We ran DFT-r2SCAN on ordered Ga0.125Al0.875N (Cm, monoclinic) and found that its G-modulus is 130 GPa, its Young modulus is 323 GPa, its Poisson's ratio is 0.24, its ρ is 3.65 g/cm^3, its bulk modulus B is 209 GPa and its universal anisotropic index is 0.04.

We ran DFT-r2SCAN on La3Ag2Sn (Cmmm, orthorhombic) and found that its La spin moment magnitude (with SOC) is 0.15 μB and its net spin moment μ_S from a spin-orbit calculation is 0.95 μB per formula unit.

We ran DFT-r2SCAN on Ca2Ag3GaSn4 (P-4m2) and found that its ε_1 at 633 nm is 0.82 and its imaginary relative permittivity (2nk) at 633 nm is 21.

We ran DFT-r2SCAN on phosphorus oxynitride (P4_1, tetragonal) and found that its κ_L along a at 300 K (BTE, r2SCAN) is 11.67 W/(m K), its lattice thermal conductivity along the b axis at 300 K (BTE, r2SCAN) is 11.67 W/(m K), its lattice thermal conductivity along the c axis at 300 K (BTE, r2SCAN) is 16.36 W/(m K), its phonon mean free path at 50% cumulative lattice thermal conductivity at 300 K (BTE, r2SCAN) is 15.7 nm, its average LTC at 300 K excluding isotope scattering, from r2SCAN Boltzmann transport calculations is 13.27 W/(m K) and its four-phonon contribution to the total scattering rate of heat-carrying phonons at 300 K (BTE, r2SCAN) is 22.0 %.

When Mg8Ni (I4/mmm, tetragonal) is calculated with DFT-r2SCAN, the Ni 3d partial density of states at the Fermi level per eV per Ni atom is 0.44.

We ran DFT-r2SCAN on Ni0.5Zr0.5 metallic glass (remark: a learned potential made the glass) and found that its harmonic c_V at 500 K is 0.327 J/g·K and its harmonic c_V at 600 K is 0.329 J/g·K.

We ran PBEsol+DMFT at 600 K with a fixed double counting on Fe3Rh (P-6m2, hexagonal) and found that its proportion of states on the magnetic ions at the poorer edge of the DMFT band gap, defined as 0 if the gap is absent or set by a broad band is 0.00 %.

When Al3B5N8 (P-6m2) (at 2 GPa) is calculated with rev-vdW-DF2, the theoretical electronic band gap is 0.00 eV.

When bismuth dioxide (C2/c, monoclinic) (-2.4% uniaxial deformation along [100]) is calculated with DFT-r2SCAN, the maximum first-shell bond length around bismuth is 2.312 Å and the ⟨ε_⊥⟩ is 0.610 %.

When SrLuSi4N7 (P6_3mc, hexagonal) is calculated with DFT-HSE06, the theoretical electronic band gap is 4.32 eV.

When C8H24Cu5N34 (P-1, triclinic) is calculated with r2SCAN+rVV10, the ratio of bulk modulus to shear modulus is 2.31, the longitudinal wave speed c_L is 3.50 km/s, the transverse acoustic velocity is 1.84 km/s, the Debye-averaged speed of sound is 2.05 km/s, the T_Debye is 284 K and the minimum lattice thermal conductivity is 0.86 W/(m K).

When Cs2GeBr6 (111) (Fm-3m, cubic) (12.3 Å thick) is calculated with DFT (LDA) (remark: doubtful: it includes the strain energy of another functional's geometry), the E_surf is 0.11 J m-2.

When PdGa6Ge2 (P-62m, hexagonal) is calculated with DFT-r2SCAN, the main component V_zz of the EFG tensor at Pd is 3.65 ×10²¹ V/m², the EFG asymmetry (Pd) is 0.00, the absolute value of the nuclear quadrupole coupling constant of palladium is 58.3 MHz, the highest Pd NQR frequency is 17.5 MHz, the main component V_zz of the EFG tensor at Ge is 3.79 ×10²¹ V/m² and the EFG asymmetry (Ge) is 0.00.

When Ti5WZn2 (100) (I4/mmm, tetragonal) (4.5 Å thick) is calculated with DFT-r2SCAN, the E_surf is 2.04 J m-2.

When Na2Ga2O2SeS (Pm, monoclinic) is calculated with DFT-r2SCAN, the E above hull is 9 meV per atom, the atomization energy per atom is 3.94 eV/atom and the ρ is 3.57 g/cm^3.

When DyIr2Si2 (I4/mmm) is calculated with DFT-r2SCAN, the resistivity at 300 K with current parallel to a is 26 μΩ cm and the ρ_c(300 K) is 12 μΩ cm.

When Cs2Ag2MgBr6 (R-3m, rhombohedral) is calculated with r2SCAN+rVV10, the mean Bader effective charge Q_B of Cs is 0.87 e, the mean Bader effective charge Q_B of Ag is 0.43 e, the mean Bader effective charge Q_B of Mg is 1.71 e and the mean Bader effective charge Q_B of Br is -0.72 e.

We ran DFT-r2SCAN on CsCl-type VRu (under biaxial strain of +1% in the (110) plane) and found that its ρ is 9.387 g/cm^3, its average nearest-neighbor distance is 2.577 Å, its shortest V–neighbor distance in the first coordination shell is 2.577 Å, its maximum first-shell bond length around vanadium is 2.612 Å and its ε_zz (z normal to the (110) plane) is -1.009 %.

When MgGa4Sn (P-1, triclinic) is calculated with DFT-r2SCAN, the DOS at the Fermi level (SOC included) is 0.31 per eV per atom.

When Tl2DyBiS4 (P2/m, monoclinic) is calculated with r2SCAN+rVV10 shifted to the HSE06 gap, the 589 nm refractive index along an indicatrix axis inclined at 14° to a is 3.48, the b-axis refractive index at 589 nm is 3.58 and the refractive index n for 589 nm light polarised at 31° to the c axis is 3.71.

We ran DFT (LDA) on InNiBi (110) (F-43m, cubic) (11.2 Å thick) and found that its density of states within about 0.2 eV of the Fermi energy is 0.472 states/eV per atom.

We ran DFT-r2SCAN on Ba2CuAu3 (Fmmm, orthorhombic) and found that its reflectance at 450 nm is 41 %, its reflectance at 550 nm is 45 %, its reflectance at 633 nm is 49 % and its reflectance at 650 nm is 49 %.

When Ag2HSeI (P21/m) is calculated with r2SCAN+D3(BJ), the theoretical electronic band gap is 0.92 eV.

When cubic ScPd3(111) on a palmierite-type Sr3V2O8(0001) substrate is calculated with r2SCAN+rVV10 with HSE06 band edges (remark: this method failed a lab check: a barrier's change between two metals on one substrate), the E_c − E_F at the interface is 0.651 eV and the E_F − E_v at the interface is 4.58 eV.

When the SiC(110) [F-43m]/orthorhombic CaSc2O4(100) heterointerface, lattice match 2 is calculated with r2SCAN+rVV10 with HSE06 band edges, the VBO (film − the substrate) is 1.04 eV and the CBO (film − the substrate) is -1.93 eV.

We ran r2SCAN+rVV10 on AgNb2Se4 (P3m1, trigonal) and found that its silver 4d occupation number per atom is 9.8, its Ag 4d-band center vs. E_F (occupied states) is -4.51 eV, its niobium 4d occupation number per atom is 4.2, its Nb 4d-band center vs. E_F (occupied states) is -2.63 eV, its selenium 4p occupation number per atom is 4.4 and its Se 4p-band center vs. E_F (occupied states) is -3.38 eV.

When electrons in the conduction band of RBBF (R-3c, rhombohedral) is calculated with HSE06 + SOC, the Seebeck coefficient at 900 K and a carrier concentration of 1e+18 cm⁻³ is -562 μV K⁻¹, the Seebeck coefficient at 900 K and a carrier concentration of 1e+19 cm⁻³ is -365 μV K⁻¹ and the Seebeck coefficient at 900 K and a carrier concentration of 1e+20 cm⁻³ is -180 μV K⁻¹.

We ran BEEF-vdW on Zr8V (I4/mmm, tetragonal) (remark: not the ground state; doubtful: it includes the strain energy of another functional's geometry) and found that its formation energy is 0.12 eV/atom.

We ran rVV10 on titanium nitride bromide (R-3m, rhombohedral) (-3% axial strain along [11-20] at fixed cross-section) and found that its wavenumber of the lowest-lying optical phonon at the Brillouin zone centre (negative if imaginary) is 77.68 1/cm.

When lead chlorofluoride (Pnma, orthorhombic) is calculated with DFT-r2SCAN, the E above hull is 15 meV per atom, the atomization energy per atom is 3.69 eV/atom, the ρ is 6.91 g/cm^3 and the spin-orbit-corrected formation energy per atom is -1.901 eV/atom. In experiments on PbClF (P4/nmm), the formation enthalpy is -534.7 kJ/mol (298 K). In experiments on PbClF (matlockite, P4/nmm), the density is 7.12 g/cm³ (microbalance).

We ran r2SCAN+rVV10 on TlSrSeCl (R3m, rhombohedral) and found that its E above hull is 47 meV per atom, its atomization energy per atom is 3.89 eV/atom, its ρ is 5.27 g/cm^3 and its spin-orbit-corrected formation energy per atom is -1.776 eV/atom.

We ran DFT-r2SCAN on post-perovskite sodium zinc fluoride (Cmcm, orthorhombic) and found that its electron effective mass for density of states calculations is 0.52 m_e, its 300 K effective density of conduction-band states N_C is 9.5e+18 cm⁻³, its energy separation to the next conduction band is 2.56 eV, its effective mass of holes is 3.2 m_e, its hole density-of-states effective mass is 14 m_e and its valence band effective density of states N_v at 300 K is 1.3e+21 cm⁻³.